## In$_{14}$SnBi (P4/mmm, no. 123)
r2SCAN results
formation energy: 0.0 eV per atom

## NaNbN$_2$ (R$\bar{3}$m, no. 166), spin-restricted
r2SCAN results
formation energy: -1.0 eV per atom

## Li$_4$PdPtH$_4$ (P4/mmm, no. 123)
r2SCAN results
formation energy: -0.5 eV per atom

## RaBa$_3$Ce$_4$As$_8$ (R$\bar{3}$m, no. 166)
r2SCAN+rVV10 results
formation energy: -1.5 eV per atom

## Er-211 (BaEr$_2$CuO$_5$)
r2SCAN+U results
formation energy: -3.1 eV per atom

## MnPt (Amm2, no. 38)
optPBE-vdW results
remark: not the ground state; doubtful: it includes the strain energy of another functional's geometry
formation energy: -0.2 eV per atom

## SrSiP (P4/nmm, no. 129)
r2SCAN results
formation energy: -0.7 eV per atom

## Mg$_4$SnN$_4$ (P$\bar{1}$, no. 2)
r2SCAN results
formation energy: -0.7 eV per atom